First-principles data

compound & space group & case & theory & result \\
\hline
I2 La2 Pb1 & No. 166 & atomically thin sheet, 1-layer & HSE06+D3 & cleavage energy 0.1 J m⁻² \\
S3 Se1 Zn4 & No. 115 & at a pressure of 4 GPa & HSE & average volume per atom 20 Å^3/atom \\
Ba1 Ni2 O8 P2 & No. 148 & - & r²SCAN+U & VB1–VB2 splitting in the spin channel of the VBM 0.00 eV \\
As1 Bi1 Cu2 O6 & No. 62 & - & HSE & high-frequency dielectric constant ε$_{∞}$ 4.38; real part of the refractive index 2.09; optical anisotropy Δn 0.116; normal-incidence reflectivity from ε$_{∞}$ 0.125; electronic polarizability volume 15.7 Å³ per formula unit \\
BaSrYFeO6 & F-43m & - & HSE & calculated bandgap energy 2.0 eV \\
C3 Hf4 O2 Zr2 & No. 5 & - & r²SCAN & v$_{t}$ (polycrystal) 3.359 km/s; Debye temperature Θ$_{D}$ from the average sound velocity 467.6 K \\
B2 La2 N2 Pd1 Rh1 & No. 115 & - & SCAN & mean density of states in a window of roughly ±0.2 eV centred on E$_{F}$ 0.275 states/eV per atom \\
Ba4 Bi3 K1 O1 & No. 69 & $\mathrm{Y_{Ba}}$ center, site fraction 1/16 & GGA-PBEsol & a 12.54 Å; cell length b 12.68 Å; unit cell dimension c 16.29 Å; avg. dopant–NN distance 2.072 Å; relative change in mean atomic volume -2.048 % \\